## Ga₃Ni₁₂Fe [P4/mmm]
r²SCAN results
electric field gradient V_zz at Fe: 0.55 ×10²¹ V/m²
Fe quadrupolar asymmetry parameter η_Q: 0.00

## OsAg₂RbBr₈ [P-1]
r2SCAN+rVV10 results
electric field gradient V_zz at Rb: -2.62 ×10²¹ V/m²
Rb quadrupolar asymmetry parameter η_Q: 0.30
magnitude of C_Q(Rb): 8.44 MHz
highest zero-field quadrupole resonance frequency of the Rb nuclei: 4.28 MHz
electric field gradient V_zz at Ag: -3.66 ×10²¹ V/m²
Ag quadrupolar asymmetry parameter η_Q: 0.88

## InCu₉Mg₂ [R-3m]
r²SCAN results
electric field gradient V_zz at Mg: 0.23 ×10²¹ V/m²
Mg quadrupolar asymmetry parameter η_Q: 0.00
magnitude of C_Q(Mg): 1.10 MHz
highest zero-field quadrupole resonance frequency of the Mg nuclei: 0.330 MHz
electric field gradient V_zz at In: 9.47 ×10²¹ V/m²
In quadrupolar asymmetry parameter η_Q: 0.00

## SnNpCs₂Te₄ [P2/m]
r2SCAN+rVV10 results
electric field gradient V_zz at Sn: 2.79 ×10²¹ V/m²
Sn quadrupolar asymmetry parameter η_Q: 0.16

## lithium gallosilicate bromide sodalite (Ga₃Li₄Si₃O₁₂Br)
r²SCAN results
electric field gradient V_zz at Li: 0.057 ×10²¹ V/m²
Li quadrupolar asymmetry parameter η_Q: 0.00
magnitude of C_Q(Li): 0.055 MHz
highest zero-field quadrupole resonance frequency of the Li nuclei: 0.028 MHz
electric field gradient V_zz at Ga: -0.90 ×10²¹ V/m²
Ga quadrupolar asymmetry parameter η_Q: 0.00

## PuCaRbCl₆ [P-31c]
r2SCAN+U results
electric field gradient V_zz at Rb: -0.45 ×10²¹ V/m²
Rb quadrupolar asymmetry parameter η_Q: 0.57
magnitude of C_Q(Rb): 1.44 MHz
highest zero-field quadrupole resonance frequency of the Rb nuclei: 0.758 MHz
electric field gradient V_zz at Ca: 0.36 ×10²¹ V/m²
Ca quadrupolar asymmetry parameter η_Q: 0.43

## RhCr₃ [Pm-3n]
r²SCAN results
electric field gradient V_zz at Cr: 3.60 ×10²¹ V/m²
Cr quadrupolar asymmetry parameter η_Q: 0.03
magnitude of C_Q(Cr): 13.1 MHz
highest zero-field quadrupole resonance frequency of the Cr nuclei: 6.53 MHz
electric field gradient V_zz at Rh: 4.05 ×10²¹ V/m²
Rh quadrupolar asymmetry parameter η_Q: 0.00

## C₁₂H₁₇ClN₃O₆ [Fdd2]
r2SCAN+rVV10 results
electric field gradient V_zz at Cl: 0.62 ×10²¹ V/m²
Cl quadrupolar asymmetry parameter η_Q: 0.99
magnitude of C_Q(Cl): 1.22 MHz
highest zero-field quadrupole resonance frequency of the Cl nuclei: 0.701 MHz

## PtNi₂Ag₃O₆ [C2/m]
r2SCAN+U results
electric field gradient V_zz at Ni: 0.47 ×10²¹ V/m²
Ni quadrupolar asymmetry parameter η_Q: 0.24
magnitude of C_Q(Ni): 1.82 MHz
highest zero-field quadrupole resonance frequency of the Ni nuclei: 0.920 MHz

## PtRu₂La₅ [I4/mcm]
r²SCAN results
electric field gradient V_zz at Ru: -5.88 ×10²¹ V/m²
Ru quadrupolar asymmetry parameter η_Q: 0.32
magnitude of C_Q(Ru): 65.4 MHz
highest zero-field quadrupole resonance frequency of the Ru nuclei: 19.2 MHz

## PdCrO4 [Cmcm]
r²SCAN results
electric field gradient V_zz at Cr: 1.07 ×10²¹ V/m²
Cr quadrupolar asymmetry parameter η_Q: 0.72
magnitude of C_Q(Cr): 3.89 MHz
highest zero-field quadrupole resonance frequency of the Cr nuclei: 2.11 MHz

## CeTl₂Se₂Cl₂ [I4/mmm]
r2SCAN+rVV10 results
electric field gradient V_zz at Tl: -2.59 ×10²¹ V/m²
Tl quadrupolar asymmetry parameter η_Q: 0.00
electric field gradient V_zz at Se: 6.51 ×10²¹ V/m²
Se quadrupolar asymmetry parameter η_Q: 0.44
electric field gradient V_zz at Cl: 3.67 ×10²¹ V/m²
Cl quadrupolar asymmetry parameter η_Q: 0.00